First-principles data

(001)-oriented monoclinic TcNi₄Mg₁₄LiO₂₀ surface (space group No. 11), on: cation
functional: r²SCAN+U
adsorption energy of O on a metal or metalloid ion: -0.08 eV